Ir₇Co₅ in #65 | DFT-HSE06 (remark: doubtful: the cell isn't fully relaxed) | cell volume V: 323.3 Å³ | number of formula units Z: 2
Na2HfS3 in C2/m | DFT-r2SCAN | unit-cell volume: 497.5 Å³ | number of atoms in the cell: 24
calcium hydroxybromide (Ca(OH)Br) in #12 | r2SCAN+rVV10 | volume of the conventional unit cell (16 atoms): 282.7 Å³
AgRh₂Sc in #123 | DFT-r2SCAN | unit-cell volume: 62.58 Å³ | number of atoms in the cell: 4
alpha-quartz BeF2 in P3121 | DFT-r2SCAN | unit cell volume: 94.10 Å³ | number of atoms in the cell: 9 | volume per atom: 10.46 Å³
MoReS2Se2 in P-6m2 | PBE+D3(BJ) | unit-cell volume (Z = 1): 111.9 Å³
ordered In₀.₅Sc₀.₂₅Al₀.₂₅N in #6 | DFT-PBE | cell volume V (8 atoms): 114.0 Å³ | volume per atom: 14.24 Å³
Ba3La5Ga12 in R-3m | r2SCAN+rVV10 | unit cell volume (hexagonal axes): 1696 Å³ | number of atoms in the cell: 60
alpha-quartz silicon(IV) oxide | CHGNet 0.3.0 (machine-learned potential) | unit cell volume: 124.4 Å³ | number of atoms in the cell: 9 | volume per atom: 13.82 Å³
AgNb in #51 | SevenNet-l3i5 (machine-learned potential) | conventional cell volume (Z = 2): 70.81 Å³
Ni₃ScB₂ in #191 | DFT-PBEsol | volume of the conventional unit cell (6 atoms): 61.18 Å³
La₈N₂P₄BiSb in #38 | MACE-MPA-0 (machine-learned potential) | unit cell volume (Z = 2): 913.0 Å³ | volume per atom: 28.53 Å³
HgCd₄STe₄ in #8 | DFT-PBEsol | volume of the conventional unit cell: 643.7 Å³ | number of formula units Z: 2 | volume per atom: 32.18 Å³
GaAl2P2As in P3m1 | DFT-PBEsol | volume of the unit cell (6 atoms): 126.8 Å³
Na₂B₂S₅ in #63 | DFT-PBE | cell volume (36 atoms): 949.0 Å³ | volume per atom: 26.36 Å³
ScCuTe₂ in #156 | DFT-r2SCAN | cell volume V: 103.8 Å³ | number of atoms in the cell: 4
Lu2AsO2 in I4/mmm | SOGGA | conventional cell volume: 165.6 Å³ | number of formula units Z: 2
GeBiSbSe₄ in #160 | PET-OMat-S (machine-learned potential) (remark: doubtful: it relaxed to a cell whose proportions differ from the given one's by over 8%) | unit cell volume (hexagonal axes, Z = 3): 542.8 Å³
Zn₅BeTe₆ in #156 | DFT-PBEsol | cell volume: 323.3 Å³ | number of formula units Z: 1
silicon(II) sulfide (SiS) in #36 | r2SCAN+D4 | conventional cell volume (8 atoms): 178.2 Å³
MgBe2Se3 in Cc | DFT-r2SCAN | unit cell volume: 478.1 Å³ | number of atoms in the cell: 24
InCr₃N₄ in #221 | DFT (LDA) (remark: not the ground state) | unit cell volume (Z = 1): 75.84 Å³
AlPdZr in #74 | PET-MAD-S 1.6 (machine-learned potential) | cell volume (Z = 4): 203.0 Å³
wurtz-stannite ZnAg₂SiS₄ | DFT-r2SCAN | cell volume V (16 atoms): 331.7 Å³
alpha-elemental bismuth | DFT-r2SCAN | cell volume V (hexagonal axes, 6 atoms): 220.8 Å³ | volume per atom: 36.80 Å³
B2NP in P-6m2 | DFT (LDA) | unit-cell volume: 51.72 Å³ | number of formula units Z: 1 | volume per atom: 12.93 Å³
Ag₂BaSiS₃Se in #35 | DFT-HSE06 | cell volume V: 770.9 Å³ | number of atoms in the cell: 32
GaNi₃Ca₂ in #166 | BEEF-vdW | conventional cell volume (hexagonal axes): 303.6 Å³ | number of atoms in the cell: 18
Pb2HfTiO6 in P4/mmm | DFT-PBEsol | cell volume: 130.0 Å³ | number of atoms in the cell: 10
ordered BaZn₀.₇₅Hg₀.₂₅As in #1 | MACE-MPA-0 (machine-learned potential) | cell volume (12 atoms): 359.1 Å³
KScS₂O₈ in #12 | DFT-r2SCAN | volume of the unit cell: 355.2 Å³ | number of atoms in the cell: 24
Co₄Fe₃Si in #123 | MACE-MPA-0 (machine-learned potential) | unit-cell volume: 90.60 Å³ | number of formula units Z: 1